Computed values

monoclinic KMnO2 (P21/m) / r²SCAN+U / volume of the unit cell 711.8 Å³ / number of formula units Z 12
MnAlSi (I4mm) / BEEF-vdW / volume of the unit cell (Z = 2) 72.93 Å³